Simulation summary

formula	space group	method	long-time d-shell moment in the paramagnet (maximum over sites) [μ_B]	largest instantaneous d-electron local moment [μ_B]
YCuMnGe<sub>2</sub>	I-4m2	PBEsol+DMFT	3.110	3.341
GdNi<sub>2</sub>O<sub>4</sub>	I4<sub>1</sub>/a	PBEsol+DMFT	0.566	1.252
MnRh2Cd4	P4/mmm	PBEsol+DMFT	3.664	3.755
Fe5Sn	P-3m1	PBEsol+DMFT	2.276	2.576